[DFT (r2SCAN)] Al5ScTi2 [#139]: volume of the unit cell = 266.2 Å³, number of atoms in the cell = 16
[DFT (r2SCAN)] HfTa2B6 [P6/mmm]: cell volume (9 atoms) = 83.97 Å³, volume per atom = 9.330 Å³